{"formula": "tetragonal Ca3MgCu2", "sg": "P4/mmm, #123", "xc": "r2SCAN+SOC", "unit cell volume (6 atoms) [Å³]": 150.3}
{"formula": "FeCo5", "sg": "P4/mmm", "xc": "DFT-PBEsol", "unit cell volume [Å³]": 63.33, "number of atoms in the cell": 6}
{"formula": "rhombohedral KYSe2", "sg": "R-3m, #166", "xc": "PET-OMat-S (machine-learned potential)", "unit cell volume (hexagonal axes) [Å³]": 354.7, "number of formula units Z": 3}
{"formula": "trigonal Ca2Ag3", "sg": "P-3m1, #164", "xc": "HISS", "unit cell volume (Z = 1) [Å³]": 138.0}
{"formula": "tetragonal hafnium dihydride", "xc": "RPBE", "unit cell volume [Å³]": 53.70, "number of formula units Z": 2}
{"formula": "orthorhombic NbW", "sg": "Cmmm, #65", "xc": "DFT-PBEsol", "unit cell volume (4 atoms) [Å³]": 65.70, "volume per atom [Å³]": 16.42}
{"formula": "NaBiSb2Te2", "sg": "P3m1", "xc": "DFT-r2SCAN", "unit cell volume [Å³]": 573.3, "number of atoms in the cell": 18}
{"formula": "NiGe", "sg": "P6/mmm", "xc": "DFT-HSE06", "unit cell volume (6 atoms) [Å³]": 82.87}
{"formula": "Al6Te2Se3S", "sg": "P3m1", "xc": "PET-OMAD-S+D3(BJ) (machine-learned potential)", "unit cell volume [Å³]": 294.2, "number of atoms in the cell": 12}
{"formula": "monoclinic K4AuHCl2", "sg": "P2/m, #10", "xc": "MACE-MPA-0 (machine-learned potential)", "unit cell volume (8 atoms) [Å³]": 255.0, "volume per atom [Å³]": 31.88}
{"formula": "tetragonal BaPd2AsP", "sg": "I4/mmm, #139", "xc": "DFT-r2SCAN", "unit cell volume (Z = 4) [Å³]": 410.8}
{"formula": "cubic Pb2ZrTiO6 (PZT 50/50)", "sg": "Fm-3m, #225", "xc": "DFT-PBE", "unit cell volume [Å³]": 538.0, "number of atoms in the cell": 40}
{"formula": "monoclinic Y3Ga2SnGe", "sg": "Cm, #8", "xc": "HSEsol", "unit cell volume [Å³]": 318.1, "number of atoms in the cell": 14, "volume per atom [Å³]": 22.72}
{"formula": "hexagonal InTa3S6", "sg": "P63/mcm, #193", "xc": "DFT-r2SCAN", "unit cell volume (20 atoms) [Å³]": 459.4, "volume per atom [Å³]": 22.97}
{"formula": "tetragonal CuSbTe2 (copper antimony ditelluride)", "sg": "P-4m2, #115", "xc": "DFT-PBEsol", "unit cell volume [Å³]": 128.0, "number of atoms in the cell": 4}
{"formula": "hexagonal TaNb5As6", "sg": "P-6m2, #187", "xc": "DFT-PBEsol", "unit cell volume (12 atoms) [Å³]": 205.5, "volume per atom [Å³]": 17.13}
{"formula": "Ni3Pd13", "sg": "Amm2", "xc": "DFT-r2SCAN", "unit cell volume [Å³]": 459.2, "number of atoms in the cell": 32}
{"formula": "cubic ordered InSb0.25As0.75", "sg": "P-43m, #215", "xc": "DFT-PBEsol", "unit cell volume [Å³]": 238.0, "number of atoms in the cell": 8, "volume per atom [Å³]": 29.75}
{"formula": "cubic GaBi (gallium bismuthide)", "sg": "Fm-3m, #225", "xc": "PET-MAD-S 1.6 (machine-learned potential)", "unit cell volume [Å³]": 208.6, "number of atoms in the cell": 8}
{"formula": "tetragonal ThNiSi", "sg": "I41md, #109", "xc": "DFT-r2SCAN", "unit cell volume (Z = 4) [Å³]": 232.9}
{"formula": "tetragonal AlBP2", "sg": "P-4m2, #115", "xc": "r2SCAN+D3(BJ)-ATM", "unit cell volume (Z = 2) [Å³]": 125.3}
{"formula": "tetragonal YIrAl5", "sg": "P4/mmm, #123", "xc": "DFT-r2SCAN", "unit cell volume (Z = 1) [Å³]": 126.5}
{"formula": "tetragonal Ba3Zn2", "sg": "P4/mbm, #127", "xc": "DFT-r2SCAN", "unit cell volume [Å³]": 400.7, "number of atoms in the cell": 10}
{"formula": "tetragonal WRu2Ga", "sg": "P4/mmm, #123", "xc": "optB86b-vdW", "unit cell volume (4 atoms) [Å³]": 56.36}